Calculated properties

Q: What does r2SCAN+rVV10 give for NbBi2Sb [P-1]?
A: The unit-cell volume (Z = 20) is 2293 Å³.

Q: What does optB86b-vdW give for Ni5Sn2 [No. 123]?
A: The unit-cell volume (7 atoms) is 98.56 Å³ and the volume per atom is 14.08 Å³.

Task: estimate the r²SCAN result for yttrium dialuminide [No. 194].
Answer: unit-cell volume (12 atoms) 242.6 Å³

Q: What does GGA-PBEsol give for indium(II) sulfide [No. 225]?
A: The unit-cell volume (Z = 4) is 173.8 Å³ and the volume per atom is 21.72 Å³.

Task: estimate the r2SCAN+rVV10 result for KHBr2 [P4/mbm].
Answer: unit-cell volume 217.5 Å³ and number of formula units Z 2

Task: estimate the r²SCAN result for BiPoONF2 [No. 25].
Answer: unit-cell volume (Z = 1) 90.24 Å³

Task: estimate the GGA-PBE result for B2 HfOs.
Answer: unit-cell volume (2 atoms) 34.65 Å³

Q: What does r2SCAN+rVV10 give for RbTlHg2Se4 [No. 23]?
A: The unit-cell volume (Z = 2) is 504.8 Å³.

Q: What does GGA-PBEsol give for TiTaSi2 [No. 25]?
A: The unit-cell volume is 59.43 Å³ and the number of atoms in the cell is 4.

Task: estimate the r²SCAN result for LuIrSn [P-62m].
Answer: unit-cell volume 181.9 Å³, number of formula units Z 3 and volume per atom 20.21 Å³

Q: What does BEEF-vdW give for ordered ScTe0.5S0.5 [No. 160]?
A: The unit-cell volume (hexagonal axes) is 256.4 Å³, the number of atoms in the cell is 12 and the volume per atom is 21.36 Å³.

Task: estimate the r²SCAN result for Rb2CsIrO6 [No. 225].
Answer: unit-cell volume 819.0 Å³ and number of formula units Z 4

Task: estimate the r²SCAN result for Sc5HfCu6 [No. 65].
Answer: unit-cell volume (24 atoms) 406.6 Å³

Task: estimate the GGA-PBEsol result for BaMgAl2Si [Imm2].
Answer: unit-cell volume 229.8 Å³ and number of formula units Z 2

Task: estimate the r2SCAN+rVV10 result for HfFeRu4Ge2 [No. 141].
Answer: unit-cell volume (Z = 4) 447.4 Å³

Q: What does MACE-MPA-0 (machine-learned potential) give for Ba2OsGaO6 [No. 225] (remark: not the ground state)?
A: The unit-cell volume (Z = 4) is 534.7 Å³.